Calculated properties

Fe3Ni3Ga2 (Pmmm) was studied in r2SCAN meta-GGA, where its relative change in magnetic moment per unit volumetric strain, (dM/M)/(dV/V) equals 0.56 and its inverse volume compressibility equals 177 GPa.
Within r2SCAN meta-GGA, TiRhAl (P63/mmc) is found to have a relative change in magnetic moment per unit volumetric strain, (dM/M)/(dV/V) of 2.37 and an inverse volume compressibility of 168 GPa.
orthorhombic TaV5S2 (Immm) was studied in r2SCAN meta-GGA, where its relative change in magnetic moment per unit volumetric strain, (dM/M)/(dV/V) equals 30.9 and its inverse volume compressibility equals 155 GPa.
WCr2Ni9 (P4/mmm) was studied in r2SCAN meta-GGA, where its relative change in magnetic moment per unit volumetric strain, (dM/M)/(dV/V) equals 0.76 and its inverse volume compressibility equals 211 GPa.
Within r2SCAN meta-GGA, cubic NbCoNiGa (F-43m) is found to have a relative change in magnetic moment per unit volumetric strain, (dM/M)/(dV/V) of 0.99.
Within r2SCAN meta-GGA, tetragonal ordered ZrVGe0.5Si0.5 (P4mm) is found to have a relative change in magnetic moment per unit volumetric strain, (dM/M)/(dV/V) of 12.8 and an inverse volume compressibility of 143 GPa.
FePtSnO6 (P42nm) was studied in r2SCAN+U, where its relative change in magnetic moment per unit volumetric strain, (dM/M)/(dV/V) equals 0.21 and its inverse volume compressibility equals 214 GPa.
Within r2SCAN meta-GGA, hexagonal Co6ZnP4 (P-6m2) is found to have a relative change in magnetic moment per unit volumetric strain, (dM/M)/(dV/V) of 3.03 and an inverse volume compressibility of 218 GPa.
orthorhombic V4MoRu3 (Pmmm) was studied in r2SCAN meta-GGA, where its relative change in magnetic moment per unit volumetric strain, (dM/M)/(dV/V) equals 6.36 and its inverse volume compressibility equals 253 GPa.
cubic HfFe4Sn (F-43m) was studied in r2SCAN meta-GGA, where its relative change in magnetic moment per unit volumetric strain, (dM/M)/(dV/V) equals 1.39 and its inverse volume compressibility equals 83.0 GPa.
Within r2SCAN meta-GGA, orthorhombic Pd5Pt (Cmmm) is found to have a relative change in magnetic moment per unit volumetric strain, (dM/M)/(dV/V) of 2.22 and an inverse volume compressibility of 195 GPa.
Within r2SCAN meta-GGA, tetragonal BaCoZn2Ga (P4/mmm) is found to have a relative change in magnetic moment per unit volumetric strain, (dM/M)/(dV/V) of 3.48 and an inverse volume compressibility of 62.9 GPa.
Within r2SCAN meta-GGA, rhombohedral MnCo4Ga3 (R-3m) is found to have a relative change in magnetic moment per unit volumetric strain, (dM/M)/(dV/V) of 1.56 and an inverse volume compressibility of 166 GPa.
Within r2SCAN meta-GGA, tetragonal CeRuSiH (P4/nmm) is found to have a relative change in magnetic moment per unit volumetric strain, (dM/M)/(dV/V) of 1.31 and an inverse volume compressibility of 75.2 GPa.
tetragonal ScFe4Ge2 (P4_2/mnm) was studied in r2SCAN meta-GGA, where its relative change in magnetic moment per unit volumetric strain, (dM/M)/(dV/V) equals 1.15 and its inverse volume compressibility equals 109 GPa.
YbAgGe (P-62m) was studied in r2SCAN meta-GGA, where its relative change in magnetic moment per unit volumetric strain, (dM/M)/(dV/V) equals -0.90 and its inverse volume compressibility equals 76.0 GPa.
Within r2SCAN meta-GGA, cubic ZrTiCoIr (F-43m) is found to have a relative change in magnetic moment per unit volumetric strain, (dM/M)/(dV/V) of 0.94 and an inverse volume compressibility of 181 GPa.
hexagonal VPd6Au2 (P-62m) was studied in r2SCAN meta-GGA, where its relative change in magnetic moment per unit volumetric strain, (dM/M)/(dV/V) equals 2.64 and its inverse volume compressibility equals 167 GPa.
V2RhPt3 (Pmm2) was studied in r2SCAN meta-GGA, where its relative change in magnetic moment per unit volumetric strain, (dM/M)/(dV/V) equals 4.78 and its inverse volume compressibility equals 249 GPa.
EuFe2Si2 (I4/mmm) was studied in r2SCAN meta-GGA, where its relative change in magnetic moment per unit volumetric strain, (dM/M)/(dV/V) equals 0.63 and its inverse volume compressibility equals 90.4 GPa.
Within r2SCAN meta-GGA, orthorhombic Fe5Co3 (Cmmm) is found to have a relative change in magnetic moment per unit volumetric strain, (dM/M)/(dV/V) of 0.39 and an inverse volume compressibility of 202 GPa.
Within r2SCAN meta-GGA, tetragonal FeCo4Al3 (P4/mmm) is found to have a relative change in magnetic moment per unit volumetric strain, (dM/M)/(dV/V) of 0.61 and an inverse volume compressibility of 192 GPa.
NiPtCu (P4/nmm) was studied in r2SCAN meta-GGA, where its relative change in magnetic moment per unit volumetric strain, (dM/M)/(dV/V) equals 1.05 and its inverse volume compressibility equals 205 GPa.
Within r2SCAN meta-GGA, Y2NbCo2 (Immm) is found to have a relative change in magnetic moment per unit volumetric strain, (dM/M)/(dV/V) of 5.51 and an inverse volume compressibility of 92.2 GPa.
La2MnVO6 (P21/c) was studied in r2SCAN+U, where its relative change in magnetic moment per unit volumetric strain, (dM/M)/(dV/V) equals 0.06 and its inverse volume compressibility equals 152 GPa.
Within r2SCAN meta-GGA, Ti3NbFe2 (P4/mmm) is found to have a relative change in magnetic moment per unit volumetric strain, (dM/M)/(dV/V) of 8.99 and an inverse volume compressibility of 121 GPa.
Within r2SCAN meta-GGA, tetragonal V5W2Cr (I4/mmm) is found to have a relative change in magnetic moment per unit volumetric strain, (dM/M)/(dV/V) of 15.1 and an inverse volume compressibility of 185 GPa.
La5Sn2Bi (I4/mcm) was studied in r2SCAN meta-GGA, where its relative change in magnetic moment per unit volumetric strain, (dM/M)/(dV/V) equals 0.82 and its inverse volume compressibility equals 42.7 GPa.
Within r2SCAN meta-GGA, monoclinic Fe2Rh4Ir3 (C2/m) is found to have a relative change in magnetic moment per unit volumetric strain, (dM/M)/(dV/V) of 0.71 and an inverse volume compressibility of 276 GPa.
Within r2SCAN meta-GGA, rhombohedral Mo3Cr3Ga2 (R32) is found to have a relative change in magnetic moment per unit volumetric strain, (dM/M)/(dV/V) of 5.58 and an inverse volume compressibility of 163 GPa.
Within r2SCAN+rVV10, monoclinic La2MnScSe6 (P2_1/c) is found to have a relative change in magnetic moment per unit volumetric strain, (dM/M)/(dV/V) of 0.37 and an inverse volume compressibility of 64.1 GPa.
Within r2SCAN+U, monoclinic RbMnHP3O10 (C2/c) is found to have a relative change in magnetic moment per unit volumetric strain, (dM/M)/(dV/V) of 0.08 and an inverse volume compressibility of 55.5 GPa.